Computed values

Formula; Space group; Theory; Remark; Result
MnAu6Ag2; C2/m; DFT (r2SCAN); -; "cell volume V 310.1 Å³; number of formula units Z 2; volume per atom 17.23 Å³"
tetragonal MnSn4Te5; I4, no. 79; DFT (r2SCAN); not the ground state; "cell volume V 623.3 Å³; number of formula units Z 2"
rhombohedral InBN2; R3m, no. 160; hybrid DFT (HSE06); -; "cell volume V (hexagonal axes) 125.2 Å³; number of atoms in the cell 12"
cubic SrAu; Pm-3m, no. 221; DFT (r2SCAN); -; cell volume V (2 atoms) 55.02 Å³
hexagonal SrCuBi; P6_3/mmc, no. 194; r²SCAN+D3(BJ)-ATM+SOC; -; "cell volume V 162.6 Å³; number of atoms in the cell 6"
MnCo5Ga6; Immm; DFT (r2SCAN); -; "cell volume V (Z = 2) 289.6 Å³; volume per atom 12.07 Å³"
triclinic Zr15VO32; P1, no. 1; r²SCAN+U; -; "cell volume V (Z = 1) 563.0 Å³; volume per atom 11.73 Å³"
orthorhombic Ba2UTiTe7; Pnma, no. 62; r²SCAN+rVV10; -; cell volume V (Z = 4) 1464 Å³
chalcopyrite-type BeSiP2; -; DFT (LDA); -; "cell volume V (Z = 4) 258.2 Å³; volume per atom 16.13 Å³"
monoclinic BiTa7V7TcO40; Cm, no. 8; r²SCANh; -; cell volume V (Z = 2) 1814 Å³
Ta2Co3Al; Cmmm; DFT-PBEsol; -; "cell volume V (12 atoms) 155.6 Å³; volume per atom 12.96 Å³"
hexagonal BaAu2; P6/mmm, no. 191; DFT (r2SCAN); -; cell volume V (3 atoms) 85.14 Å³
rhombohedral VMo3C4; R3m, no. 160; DFT (r2SCAN); -; "cell volume V (hexagonal axes) 240.7 Å³; number of atoms in the cell 24; volume per atom 10.03 Å³"
tetragonal WRh2Al; P4/mmm, no. 123; DFT (r2SCAN); -; cell volume V (Z = 1) 55.55 Å³
tetragonal AgCuZnSnTe4; I-4, no. 82; DFT (r2SCAN); -; cell volume V (Z = 2) 488.2 Å³
H-type La2Si2O7; -; DFT (r2SCAN); -; "cell volume V 582.1 Å³; number of formula units Z 4"
Ni4GeSi3; R3; DFT-PBEsol; -; cell volume V (hexagonal axes, 24 atoms) 278.0 Å³
GeInSbSe; P3m1; PBEsol+D3(BJ); doubtful: it relaxed to a cell whose proportions differ from the given one's by over 8%; "cell volume V 107.7 Å³; number of formula units Z 1"
monoclinic GaAlSb2; Cm, no. 8; PET-OMat-S (machine-learned potential); -; "cell volume V 192.2 Å³; number of formula units Z 2"
tetragonal Ge2SiO6; P4_2/mnm, no. 136; hybrid DFT (HSE06); -; cell volume V (18 atoms) 157.3 Å³
trigonal Ca2YN2; P-3m1, no. 164; DFT (r2SCAN); -; cell volume V (Z = 1) 99.65 Å³
CuPt-ordered In2AsSb; -; DFT-PBE; -; "cell volume V (hexagonal axes) 396.3 Å³; number of atoms in the cell 12; volume per atom 33.03 Å³"
orthorhombic AgCrSnSe2S2; Imm2, no. 44; DFT (r2SCAN); -; "cell volume V 623.0 Å³; number of atoms in the cell 28"
Ir3Ga4; R-3m; DFT (r2SCAN); -; "cell volume V (hexagonal axes) 316.9 Å³; number of atoms in the cell 21; volume per atom 15.09 Å³"
tetragonal VNi5; P4/mmm, no. 123; DFT-PBEsol; -; cell volume V (6 atoms) 64.31 Å³
Ba3CrTe5; P63/mcm; DFT (r2SCAN); -; "cell volume V 618.1 Å³; number of formula units Z 2; volume per atom 34.34 Å³"
rhombohedral SrCaAsBr; R3m, no. 160; r²SCAN+rVV10; -; cell volume V (hexagonal axes, Z = 3) 362.0 Å³
Cu4SnO4; P42/nmc; r²SCAN+rVV10; -; "cell volume V 317.5 Å³; number of formula units Z 2"
hexagonal Ta2Cr3Si; P6_3/mmc, no. 194; optB88-vdW; -; cell volume V (12 atoms) 164.9 Å³
trigonal Mg3O2Se; P-3m1, no. 164; SevenNet-0 (machine-learned potential); -; "cell volume V 78.17 Å³; number of formula units Z 1"
hexagonal CuCd4As3; P-6m2, no. 187; PET-OMAD-S (machine-learned potential); -; cell volume V (Z = 1) 173.7 Å³
monoclinic In2GaAlSb4; Cm, no. 8; vdW-DF-C09; -; "cell volume V 518.2 Å³; number of formula units Z 2"